First-principles data

At the PET-MAD, harmonic, on a structure that the potential relaxed and DFT didn't level, SbSiSe$_{4}$ (#12) shows a lowest Γ-point optical phonon frequency from a machine-learned potential (negative if imaginary) of 26 cm-1, a highest Γ-point phonon frequency without LO-TO splitting (machine-learning potential) of 474 cm-1, a phonon ω$_{min}$ over cell-doubling q (ML potential, < 0 if imaginary) of 8 cm-1, a largest imaginary phonon frequency from a machine-learning potential (given as negative, 0 if none) of 0 cm-1, a MLIP maximum phonon frequency of 475 cm-1 and a first moment of the normalised phonon DOS from a machine-learned potential of 164 cm-1. At the a learned potential, harmonic, on a structure that the potential relaxed and DFT didn't level, BaTa2Si4O14 (Cmm2) shows a lowest Γ-point optical phonon frequency from a machine-learned potential (negative if imaginary) of 10 cm-1, a highest Γ-point phonon frequency without LO-TO splitting (machine-learning potential) of 1252 cm-1, a phonon ω$_{min}$ over cell-doubling q (ML potential, < 0 if imaginary) of -39 cm-1, a largest imaginary phonon frequency from a machine-learning potential (given as negative, 0 if none) of -39 cm-1 and a MLIP maximum phonon frequency of 1313 cm-1. According to a learned potential, harmonic, on a structure that the potential relaxed and DFT didn't, metallic silver (Ag) (#63) has a lowest Γ-point optical phonon frequency from a machine-learned potential (negative if imaginary) of 20 cm-1, a highest Γ-point phonon frequency without LO-TO splitting (machine-learning potential) of 196 cm-1, a phonon ω$_{min}$ over cell-doubling q (ML potential, < 0 if imaginary) of 14 cm-1, a largest imaginary phonon frequency from a machine-learning potential (given as negative, 0 if none) of 0 cm-1, a MLIP maximum phonon frequency of 196 cm-1 and a first moment of the normalised phonon DOS from a machine-learned potential of 113 cm-1. At the a learned potential, harmonic, on a structure that the potential relaxed and DFT didn't level, Ti$_{4}$WC$_{5}$ (#166) (element: W) shows a lowest Γ-point optical phonon frequency from a machine-learned potential (negative if imaginary) of 101 cm-1, a highest Γ-point phonon frequency without LO-TO splitting (machine-learning potential) of 732 cm-1, a phonon ω$_{min}$ over cell-doubling q (ML potential, < 0 if imaginary) of 58 cm-1, a largest imaginary phonon frequency from a machine-learning potential (given as negative, 0 if none) of 0 cm-1, a MLIP maximum phonon frequency of 742 cm-1 and a first moment of the normalised phonon DOS from a machine-learned potential of 441 cm-1. According to PET-OMat, harmonic, on a structure that the potential relaxed and DFT didn't, Mg$_{3}$Mn$_{2}$N$_{4}$ (#12) has a lowest Γ-point optical phonon frequency from a machine-learned potential (negative if imaginary) of 168 cm-1, a highest Γ-point phonon frequency without LO-TO splitting (machine-learning potential) of 619 cm-1, a phonon ω$_{min}$ over cell-doubling q (ML potential, < 0 if imaginary) of 90 cm-1, a largest imaginary phonon frequency from a machine-learning potential (given as negative, 0 if none) of 0 cm-1, a MLIP maximum phonon frequency of 619 cm-1 and a first moment of the normalised phonon DOS from a machine-learned potential of 358 cm-1. According to PET-MAD, harmonic, on a structure that the potential relaxed and DFT didn't, NiB8 (P-1) has a lowest Γ-point optical phonon frequency from a machine-learned potential (negative if imaginary) of 45 cm-1, a highest Γ-point phonon frequency without LO-TO splitting (machine-learning potential) of 996 cm-1, a phonon ω$_{min}$ over cell-doubling q (ML potential, < 0 if imaginary) of -107 cm-1, a largest imaginary phonon frequency from a machine-learning potential (given as negative, 0 if none) of -107 cm-1 and a MLIP maximum phonon frequency of 1016 cm-1. According to PET-MAD, harmonic, on a structure that the potential relaxed and DFT didn't, Ga2ZrO3 (P21/c) has a lowest Γ-point optical phonon frequency from a machine-learned potential (negative if imaginary) of -9 cm-1, a highest Γ-point phonon frequency without LO-TO splitting (machine-learning potential) of 799 cm-1, a phonon ω$_{min}$ over cell-doubling q (ML potential, < 0 if imaginary) of -32 cm-1, a largest imaginary phonon frequency from a machine-learning potential (given as negative, 0 if none) of -32 cm-1 and a MLIP maximum phonon frequency of 799 cm-1.